Calculated properties

rhombohedral K3B6O10Br (R3m), H interstitial defect, under the most favorable growth conditions for the defect by r2SCAN with HSE06 band edges (remark: further charges may be stable) → midgap formation energy 2.17 eV
open-framework silicon (Si24) by r2SCAN with HSE06 band edges → p-type doping limit above the VBM -1.21 eV, n-type Fermi-level limit below the conduction band edge -1.15 eV
orthorhombic AgTaP2O6(P2O7) (P212121) by r2SCAN → C44 13.9 GPa, C55 37.6 GPa, C66 38.6 GPa
trigonal SmPuSbI2 (P3m1) by r2SCAN+rVV10 → local magnetic moment on Pu excluding 4f moments 5.23 μ_B, local magnetic moment on Sb excluding 4f moments -0.06 μ_B
orthorhombic FeIr2 (Cmcm) by r2SCAN → first moment of the normalized iron partial phonon density of states 204 cm^-1, first moment of the normalized iridium partial phonon density of states 133 cm^-1
triclinic Mn3(P2O7)2 (P1) by r2SCAN+U → first-order pressure coefficient of the electronic gap 2.6 meV/GPa, computed derivative of the band gap with respect to ln V -0.06 eV, computed change in the smallest direct energy gap per unit volumetric strain 0.12 eV, d ln M/d ln V 0.01, inverse volume compressibility 22.2 GPa
monoclinic BaPd2Sb2 (P21/m) by r2SCAN+rVV10 → unscreened plasma frequency 3.89 eV, root-mean-square Fermi velocity 5.28 ×10⁵ m/s, figure of merit ρ0λ 19.0 ×10⁻¹⁶ Ω m², min. plasma freq. 1.85 eV, largest principal plasma frequency 4.60 eV, best-axis ρλ 14.0 ×10⁻¹⁶ Ω m²
rhombohedral magnesium orthovanadate (Mg3V2O8) (R-3m), Mg-site vacancy by r2SCAN with HSE06 band edges (remark: further charges may be stable) → charge-state transition level (+2/0) referenced to the VBM 0.78 eV, charge-state transition level (+2/0) under the CBM 4.20 eV, charge-state transition level (0/-1) referenced to the VBM 1.27 eV, charge-state transition level (0/-1) under the CBM 3.71 eV, charge-state transition level (-1/-2) referenced to the VBM 1.37 eV, charge-state transition level (-1/-2) under the CBM 3.61 eV